Computed values

Q: What does PET-OMat-S (machine-learned potential) give for CdBaSb2 [I4/mmm]?
A: The cell volume (Z = 4) is 526.6 Å³ and the volume per atom is 32.91 Å³.

Q: What does HSE06 hybrid DFT give for SrY4Ag5 [P4/mmm]?
A: The volume of the unit cell is 253.1 Å³ and the number of atoms in the cell is 10.

Q: What does PET-MAD-S 1.6 (machine-learned potential) give for CuIr8 [I4/mmm]?
A: The volume of the conventional unit cell (Z = 2) is 252.2 Å³.

Task: estimate the MS2 result for hcp Re [P63/mmc].
Answer: unit cell volume (2 atoms) 28.92 Å³

Task: estimate the PET-OMat-S (machine-learned potential) result for FeRuLa2Si2 [P-4m2].
Answer: unit cell volume 126.9 Å³, number of formula units Z 1 and volume per atom 21.14 Å³

Task: estimate the r²SCAN+rVV10 result for PbSbO2Br [Cmcm].
Answer: unit cell volume (Z = 4) 393.0 Å³ and volume per atom 19.65 Å³

Q: What does r²SCAN+rVV10 give for GeSi2C3 [P3m1]?
A: The unit cell volume is 69.95 Å³, the number of atoms in the cell is 6 and the volume per atom is 11.66 Å³.

Task: estimate the r2SCAN meta-GGA result for Sm3Pm5N8 [R-3m].
Answer: cell volume (hexagonal axes, 48 atoms) 788.6 Å³

Task: estimate the PET-OMat-S (machine-learned potential) result for Ga4Cu16ScGd3 [P-43m].
Answer: volume of the unit cell (Z = 1) 357.0 Å³

Q: What does r2SCAN meta-GGA give for In5Ba6 [Immm]?
A: The conventional cell volume (Z = 2) is 926.2 Å³.

Task: estimate the GFN1-xTB (tight binding) result for In2GaAlN4 [I-4].
Answer: unit cell volume 234.6 Å³ and number of formula units Z 2

Task: estimate the r2SCAN meta-GGA result for CuNiZr4 [Cmmm].
Answer: volume of the conventional unit cell (12 atoms) 227.0 Å³

Task: estimate the CHGNet 0.3.0 (machine-learned potential) result for orthorhombic barium vanadium trisulfide.
Answer: unit cell volume (Z = 4) 445.8 Å³ and volume per atom 22.29 Å³

Task: estimate the DFT (PBE) result for PbCd2P2 [P-4m2].
Answer: cell volume 119.2 Å³ and number of formula units Z 1

Task: estimate the SevenNet-l3i5 (machine-learned potential) result for SnGaFe6 [P-6m2].
Answer: volume of the unit cell 104.8 Å³ and number of formula units Z 1

Task: estimate the DFT (PBEsol) result for Cs2SeCl2Br4 [I4/mmm].
Answer: cell volume 586.1 Å³ and number of atoms in the cell 18